crystal  space group  functional  n (λ = 589 nm, E at 4° to a)  refractive index at 589 nm approximately along c*  refractive index at 589 nm for light polarized along b
LiTlZrSe3  P21/m  r2SCAN+rVV10 shifted to the HSE06 gap  3.13  3.52  4.36